{"formula": "WVCN", "sg": "P2/m", "xc": "DFT-PBEsol", "unit cell volume [Å³]": 74.44, "number of formula units Z": 2}
{"formula": "CdAlH5", "sg": "Immm", "xc": "DFT-PBEsol", "cell volume V (14 atoms) [Å³]": 146.6}
{"formula": "Sr2AgO2I", "sg": "R-3m", "xc": "vdW-DF", "cell volume V (hexagonal axes) [Å³]": 478.4, "number of formula units Z": 3, "volume per atom [Å³]": 26.58}
{"formula": "RuCuAl2", "sg": "Fm-3m", "xc": "optB88-vdW", "unit cell volume (16 atoms) [Å³]": 218.3, "volume per atom [Å³]": 13.64}
{"formula": "Ti3Nb3Al2C4", "sg": "P-3m1", "xc": "DFT-r2SCAN", "volume of the unit cell (Z = 1) [Å³]": 156.4}
{"formula": "Ba8SrPd4", "sg": "C2/m", "xc": "DFT-r2SCAN", "volume of the unit cell [Å³]": 1215, "number of atoms in the cell": 26}
{"formula": "Fe2IrPt2", "sg": "Immm", "xc": "DFT-r2SCAN", "unit cell volume [Å³]": 140.5, "number of formula units Z": 2}
{"formula": "Mg3Pd2AgIn3", "sg": "P-62m", "xc": "DFT-r2SCAN", "unit cell volume [Å³]": 172.0, "number of atoms in the cell": 9}
{"formula": "YInGa2Al2As6", "sg": "Cm", "xc": "DFT (LDA)", "volume of the unit cell [Å³]": 590.7, "number of formula units Z": 2}
{"formula": "CrB-type TaB", "xc": "DFT-PBEsol", "cell volume V [Å³]": 88.80, "number of atoms in the cell": 8}
{"formula": "Ag2SnBr6", "sg": "Cm", "xc": "r²SCAN+rVV10", "unit cell volume [Å³]": 511.9, "number of atoms in the cell": 18, "volume per atom [Å³]": 28.44}
{"formula": "β-TeO3", "xc": "DFT-HSE06", "unit cell volume (hexagonal axes, 24 atoms) [Å³]": 275.8, "volume per atom [Å³]": 11.49}
{"formula": "In3GaBP2As3", "sg": "C2", "xc": "DFT-r2SCAN", "unit cell volume (Z = 4) [Å³]": 913.2, "volume per atom [Å³]": 22.83}
{"formula": "Cd7Pb", "sg": "P4/mmm", "xc": "DFT-r2SCAN", "unit cell volume (Z = 1) [Å³]": 185.5}
{"formula": "Ir2AsO5", "sg": "C2/m", "xc": "r²SCAN+rVV10", "conventional cell volume [Å³]": 2016, "number of formula units Z": 20}
{"formula": "Zr2IrPt", "sg": "Pmc21", "xc": "DFT-r2SCAN", "unit cell volume (Z = 2) [Å³]": 150.2, "volume per atom [Å³]": 18.77}
{"formula": "Zn3P2S8", "sg": "P-4n2", "xc": "revTPSS", "unit cell volume (26 atoms) [Å³]": 558.5, "volume per atom [Å³]": 21.48}
{"formula": "MgCdZnO3", "sg": "P21", "xc": "DFT-r2SCAN", "volume of the unit cell [Å³]": 157.1, "number of atoms in the cell": 12, "volume per atom [Å³]": 13.09}
{"formula": "Y3Sb5O12", "sg": "I-43m", "xc": "DFT-r2SCAN", "unit-cell volume [Å³]": 1255, "number of atoms in the cell": 80, "volume per atom [Å³]": 15.69}
{"formula": "C10H6N2O2", "sg": "P-1", "xc": "PET-OMAD-S+D3(BJ) (machine-learned potential)", "unit cell volume (40 atoms) [Å³]": 420.7}
{"formula": "IrSb2", "sg": "Fm-3m", "xc": "r²SCAN+rVV10", "unit cell volume (Z = 4) [Å³]": 266.1}
{"formula": "Cu7Zn", "sg": "P2/m", "xc": "GFN1-xTB (tight binding)", "cell volume V (Z = 1) [Å³]": 117.2}
{"formula": "TaMoSe4", "sg": "R3m", "xc": "r²SCAN+rVV10", "conventional cell volume (hexagonal axes, 18 atoms) [Å³]": 385.0, "volume per atom [Å³]": 21.39}
{"formula": "zinc-blende AlP", "sg": "F-43m", "xc": "PET-MAD-S 1.6 (machine-learned potential)", "unit cell volume (Z = 4) [Å³]": 164.2}
{"formula": "Na2AuCoO4", "sg": "Pm", "xc": "DFT-r2SCAN", "conventional cell volume [Å³]": 110.6, "number of formula units Z": 1}
{"formula": "ordered Al0.875In0.125", "sg": "Fm-3m", "xc": "DFT-PBEsol", "unit cell volume [Å³]": 556.2, "number of atoms in the cell": 32, "volume per atom [Å³]": 17.38}
{"formula": "Eu2ZnIn3", "sg": "Cm", "xc": "DFT-HSE06", "unit-cell volume (12 atoms) [Å³]": 332.0}
{"formula": "SrFeHf2N4", "sg": "Cmcm", "xc": "DFT-r2SCAN", "volume of the unit cell [Å³]": 409.6, "number of formula units Z": 4}
{"formula": "Zn2As2O7", "sg": "C2/m", "xc": "DFT-PBEsol", "volume of the conventional unit cell (Z = 2) [Å³]": 260.4}
{"formula": "LiFeSn2O6", "sg": "C2/c", "xc": "DFT-r2SCAN", "remark": "not the ground state", "volume of the unit cell [Å³]": 482.7, "number of atoms in the cell": 40}
{"formula": "FeNi5Al4", "sg": "P4/mmm", "xc": "DFT-r2SCAN", "cell volume (10 atoms) [Å³]": 117.0, "volume per atom [Å³]": 11.70}
{"formula": "ordered Sn0.5Si0.5C6", "sg": "R3m", "xc": "DFT-r2SCAN", "conventional cell volume (hexagonal axes) [Å³]": 319.0, "number of atoms in the cell": 42, "volume per atom [Å³]": 7.596}